Computed values

r²SCAN with HSE06's shift run on non-crystalline SiBON (36.1 at.% Si, 5.9 at.% B, 12.2 at.% O and 45.9 at.% N) (remark: a learned potential made the glass) finished: computed Tauc gap = 4.565 eV, RI at 633 nm = 1.940
r²SCAN with HSE06's shift run on non-crystalline HfLaON (31.2 at.% Hf, 6.4 at.% La, 43 at.% O and 19.3 at.% N) (remark: a learned potential made the glass) finished: computed Tauc gap = 3.386 eV, RI at 633 nm = 2.319
r²SCAN with HSE06's shift run on non-crystalline SiSrAlON (25.8 at.% Si, 8.9 at.% Sr, 7.6 at.% Al, 28.8 at.% O and 28.8 at.% N) (remark: a learned potential made the glass) finished: computed Tauc gap = 4.902 eV, RI at 633 nm = 1.806
r²SCAN with HSE06's shift run on amorphous Sb38Ge29Se33 (remark: a learned potential made the glass; this method failed a lab check: Tauc gap, between like materials) finished: computed Tauc gap = 0.525 eV
r²SCAN with HSE06's shift run on non-crystalline Si-Te-Sb (38 at.% Te and 22 at.% Sb, balance Si) (remark: a learned potential made the glass; this method failed a lab check: Tauc gap, between like materials) finished: computed Tauc gap = 0.744 eV
r²SCAN with HSE06's shift run on non-crystalline Se-Ge-S-P (21 at.% Ge, 8 at.% S and 6 at.% P, balance Se) (remark: a learned potential made the glass; this method failed a lab check: Tauc gap, between like materials) finished: computed Tauc gap = 1.786 eV
r²SCAN with HSE06's shift run on amorphous Mg50Zr50 oxide (remark: a learned potential made the glass) finished: computed Tauc gap = 5.29 eV, RI at 633 nm = 1.991
r²SCAN with HSE06's shift run on non-crystalline SiZrON (38.2 at.% Si, 3.3 at.% Zr, 9.4 at.% O and 49.1 at.% N) (remark: a learned potential made the glass) finished: computed Tauc gap = 3.469 eV, RI at 633 nm = 2.019
r²SCAN with HSE06's shift run on non-crystalline Te-Se-Si-Ge (27 at.% Se, 7 at.% Si and 5 at.% Ge, balance Te) (remark: a learned potential made the glass; this method failed a lab check: Tauc gap, between like materials) finished: computed Tauc gap = 0.735 eV
r²SCAN with HSE06's shift run on non-crystalline S-Ge-Se (37 at.% Ge and 13 at.% Se, balance S) (remark: a learned potential made the glass; this method failed a lab check: Tauc gap, between like materials) finished: computed Tauc gap = 2.055 eV
r²SCAN with HSE06's shift run on non-crystalline SiBON (21.8 at.% Si, 18.5 at.% B, 36.4 at.% O and 23.3 at.% N) (remark: a learned potential made the glass) finished: computed Tauc gap = 5.135 eV, RI at 633 nm = 1.656
r²SCAN with HSE06's shift run on non-crystalline Se-Ge-Sb-Te (25 at.% Ge, 25 at.% Sb and 22 at.% Te, balance Se) (remark: a learned potential made the glass; this method failed a lab check: Tauc gap, between like materials) finished: computed Tauc gap = 0.770 eV